Crystal & Space group & Method & Result \\
\hline
Tl$_{2}$ScPaTe$_{4}$ & P2/m & r²SCAN+rVV10 & formation energy relative to the convex hull 37 meV atom⁻¹; cohesive energy E$_{c}$ 4.12 eV per atom; DOS(E$_{F}$) 0.33 per eV per atom; γ$_{band}$ 6.32 mJ/(mol K²); density ρ 7.56 g cm⁻³; energy of formation including the spin-orbit interaction -0.859 eV per atom \\
Hf$_{6}$P$_{2}$S & C2/m & DFT-r2SCAN & formation energy relative to the convex hull 72 meV atom⁻¹; cohesive energy E$_{c}$ 6.37 eV per atom; DOS(E$_{F}$) 0.56 per eV per atom; γ$_{band}$ 11.88 mJ/(mol K²); density ρ 11.61 g cm⁻³; energy of formation including the spin-orbit interaction -1.053 eV per atom \\
SnSb$_{7}$ & Pm & r²SCAN+rVV10 & formation energy relative to the convex hull 7 meV atom⁻¹; cohesive energy E$_{c}$ 2.88 eV per atom; DOS(E$_{F}$) 0.26 per eV per atom; γ$_{band}$ 4.80 mJ/(mol K²); density ρ 6.62 g cm⁻³; energy of formation including the spin-orbit interaction 0.005 eV per atom \\
VMnAlB$_{2}$ & Amm2 & DFT-r2SCAN & formation energy relative to the convex hull 81 meV atom⁻¹; cohesive energy E$_{c}$ 5.30 eV per atom; DOS(E$_{F}$) 0.53 per eV per atom; γ$_{band}$ 6.20 mJ/(mol K²); density ρ 5.15 g cm⁻³ \\